* WTeSe [P-3m1, trigonal]: vdW-DF-cx unit cell volume 134.5 Å³, number of atoms in the cell 6
* Mg4Sn3GeN8 [P1, triclinic]: r²SCAN unit cell volume 213.6 Å³, number of formula units Z 1